Simulation summary

| compound | space group | theory | result |
|---|---|---|---|
| Hf2Ir3Al | P63/mmc | DFT (r2SCAN) | quadrupole asymmetry parameter for hafnium 0.00; aluminum electric field gradient (Vzz) -2.86 ×10²¹ V/m²; quadrupole asymmetry parameter for aluminum 0.00 |
| CrPt9In2 | P4/mmm | DFT (r2SCAN) | quadrupole asymmetry parameter for chromium 0.00; indium electric field gradient (Vzz) 0.81 ×10²¹ V/m²; quadrupole asymmetry parameter for indium 0.00 |
| LiBaScBr6 | P-31c | r²SCAN+rVV10 | quadrupole asymmetry parameter for scandium 0.00; magnitude of CQ(Sc) 1.12 MHz; maximum scandium nuclear quadrupole resonance (NQR) frequency 0.240 MHz; bromine electric field gradient (Vzz) 11.6 ×10²¹ V/m²; quadrupole asymmetry parameter for bromine 0.52; magnitude of CQ(Br) 86.3 MHz |
| Cu3SbSe4 | P-43m | DFT (r2SCAN) | quadrupole asymmetry parameter for selenium 0.00 |
| Nb4AuC2S | P-6m2 | DFT (r2SCAN) | quadrupole asymmetry parameter for carbon 0.00; sulfur electric field gradient (Vzz) 3.65 ×10²¹ V/m²; quadrupole asymmetry parameter for sulfur 0.00; magnitude of CQ(S) 6.12 MHz; maximum sulfur nuclear quadrupole resonance (NQR) frequency 3.06 MHz |
| Ba4BiSn3O12 | Im-3m | DFT (r2SCAN) | quadrupole asymmetry parameter for tin 0.00 |
| RhIrIn4 | P4/mmm | DFT (r2SCAN) | quadrupole asymmetry parameter for rhodium 0.00; indium electric field gradient (Vzz) 27.6 ×10²¹ V/m²; quadrupole asymmetry parameter for indium 0.58; magnitude of CQ(In) 515 MHz; maximum indium nuclear quadrupole resonance (NQR) frequency 83.4 MHz |
| Y3PdPt8 | R3m | DFT (r2SCAN) | quadrupole asymmetry parameter for palladium 0.00 |